Calculated properties

formula; space group; system; theory; result
HgCdBe2Se4; I-4; -; r2SCAN+rVV10; cell volume per atom 22 Å³/atom
FrNaTe; P4/nmm; -; r2SCAN+rVV10; "hole effective mass in the ab plane 1.1 m0; effective hole mass along the crystallographic c axis 3.1 m0"
Cu2BeSiTe4; I-42m; Cu vacancy defect (Vac_Cu); DFT-HSE06; "(0/-1) acceptor level above the valence band 0.04 eV; (0/-1) acceptor level below the conduction band 0.78 eV"
CoAsS; P213; -; DFT-r2SCAN; conduction-band effective mass 2.90 m0
GeSiS4; I-4; N at an interstitial site (N_i); DFT-r2SCAN; "lattice volume expansion due to a single nitrogen interstitial 19.9 Å³; change in the cell's net magnetic moment due to a single nitrogen interstitial 1 Bohr magnetons"
MnScSb2; P-3m1; -; DFT-PBEsol; K0 72 GPa
Ba2Sc2O5; Pbam; under 2 GPa; DFT-r2SCAN; calculated energy gap 3.2 eV
Ca2SnO2Se2; C2/m; -; DFT-r2SCAN; "first-order pressure coefficient of the electronic gap 29.0 meV/GPa; calculated band-gap deformation potential dE_g/d ln V -1.63 eV; calculated derivative of the smallest direct gap with respect to ln V -1.40 eV; bulk modulus 56.1 GPa"